DFT results

Calculations on tetragonal Ir2VZn (P4/mmm, no. 123) with PET-OMAD-S (machine-learned potential) yield a volume of the unit cell (Z = 1) of 53.97 Å³. With RPBE, we obtain for cubic K2S (Fm-3m, no. 225) a cell volume V of 443.2 Å³, a number of atoms in the cell of 12 and a volume per atom of 36.93 Å³. With r2SCAN+U, we obtain for tetragonal CrGeO4 (I4_1/a, no. 88) a volume of the conventional unit cell (48 atoms) of 450.7 Å³ and a volume per atom of 9.390 Å³. With MACE-MPA-0 (machine-learned potential), we obtain for GaAl2Sb3 (Imm2) a cell volume of 358.6 Å³, a number of formula units Z of 2 and a volume per atom of 29.88 Å³.